Simulation summary

Nb3MoRu [Cmcm] was studied in r2SCAN+rVV10, where its theoretical band gap equals 0.00 eV.
Within r2SCAN meta-GGA, La$_2$OSe$_2$ [Cmc2$_1$, orthorhombic] is found to have a theoretical band gap of 2.42 eV.
TlInAl2As4 [I-4] was studied in HSE06 hybrid DFT, where its theoretical band gap equals 1.15 eV.
BaCu2GaGe [I-4m2] was studied in HSE06 hybrid DFT, where its theoretical band gap equals 0.00 eV.